Computed values

Crystal  Symmetry  Theory  Result
orthorhombic IrMoTi₃  Cmcm  DFT (r2SCAN)  unit-cell volume (Z = 4) 312.0 Å³
Pb4SnSe5  R-3m  r²SCAN+rVV10  unit-cell volume (hexagonal axes) 855.6 Å³; number of formula units Z 3
trigonal NbZrHfTe₆  P3m1  DFT (LDA)  unit-cell volume (9 atoms) 238.5 Å³
cubic WDySrNaO₆  F4̄3m  r²SCAN+rVV10  unit-cell volume 554.8 Å³; number of atoms in the cell 40
CsS  P-6m2  DFT-PBEsol  unit-cell volume (4 atoms) 149.5 Å³
monoclinic Ga₅AlPAs₂Sb₃  Pm  DFT (LDA)  unit-cell volume (12 atoms) 293.8 Å³
Li2Ca2Cu3Zn12  R-3m  DFT (r2SCAN)  unit-cell volume (hexagonal axes, Z = 3) 876.1 Å³
Nb2MoRu  Fm-3m  DFT (r2SCAN)  unit-cell volume (Z = 4) 258.9 Å³
orthorhombic MgHN  Ama2  AM05  unit-cell volume (12 atoms) 114.6 Å³
tetragonal In₄CdAg₃  I4/mmm  r²SCAN+rVV10  unit-cell volume (Z = 2) 333.4 Å³
orthorhombic In₂Sc₂YN₅  Cmmm  DFT-PBE  unit-cell volume (40 atoms) 514.6 Å³; volume per atom 12.87 Å³
rhombohedral CsCaI₃ (caesium calcium iodide)  R3̄c  hybrid DFT (HSE06)  unit-cell volume (hexagonal axes, 30 atoms) 1410 Å³; volume per atom 47.01 Å³